Calculated properties

PbGe3Se4 (space group Cm) | GGA-PBEsol | volume of the unit cell (Z = 2) 379.7 Å³
HfSiGe₂ (space group P3m1) | MACE-MPA-0 (machine-learned potential) | volume of the unit cell (Z = 3) 286.2 Å³ | volume per atom 23.85 Å³
Zr₃Ni₅Te₆ (space group Cm) | r²SCAN+rVV10 | volume of the unit cell (28 atoms) 622.2 Å³
BeTe (space group F-43m) | r2SCAN meta-GGA | volume of the conventional unit cell (8 atoms) 181.2 Å³
SrGe₂O₅ (space group C2/c) | r2SCAN meta-GGA | volume of the unit cell (Z = 12) 1472 Å³
Al4As3Sb (space group Amm2) | PET-MAD-S 1.6+D3(BJ) (machine-learned potential) | conventional cell volume 386.3 Å³ | number of atoms in the cell 16
MgSnN₂ (magnesium tin nitride) (space group R3m) | DFT-LDA | volume of the unit cell (hexagonal axes, 12 atoms) 164.5 Å³ | volume per atom 13.71 Å³
Cs4Sc3F13 (space group P4/mmm) | r2SCAN meta-GGA | unit cell volume (Z = 1) 389.4 Å³
rock salt scandium phosphide | GGA-PBE | conventional cell volume (8 atoms) 150.2 Å³
Sc₃NaRb₂F₁₂ (space group R3̄m) | r2SCAN meta-GGA | cell volume V (hexagonal axes, 54 atoms) 964.4 Å³
Mg₄S₂SeTe (space group C2/m) | DFT-LDA | volume of the unit cell 321.4 Å³ | number of atoms in the cell 16 | volume per atom 20.09 Å³
MgSrGe (space group Pnma) | PET-MAD-S 1.6 (machine-learned potential) | conventional cell volume 308.8 Å³ | number of atoms in the cell 12 | volume per atom 25.74 Å³
ZrAl3-type Pd3In (space group I4/mmm) | r2SCAN meta-GGA | unit cell volume 255.6 Å³ | number of formula units Z 4
Al₂Fe₃Si (space group P6₃/mmc) | GGA-PBEsol | unit-cell volume 143.9 Å³ | number of formula units Z 2
SnZn₂GeN₄ (space group I4̄) | PET-OMat-S+D3(BJ) (machine-learned potential) | cell volume V (16 atoms) 200.1 Å³
MoWB (space group Fmmm) | r2SCAN meta-GGA | volume of the unit cell 294.0 Å³ | number of atoms in the cell 24